First-principles data

Crystal; Symmetry; Functional; Result
Sr3Ga2Se6; I4/mmm; SevenNet-0 (machine-learned potential); V/N 27.9 A^3/atom
MgS3Si; P21/m; r2SCAN+rVV10 shifted to the HSE06 gap; "long-wavelength index of refraction 2.18; electronic contribution to the dielectric constant 4.75; refractive index n (λ = 589 nm) 2.25; Δn (long-wavelength limit) 0.117; Δn(589 nm) 0.135; Abbe's number 22"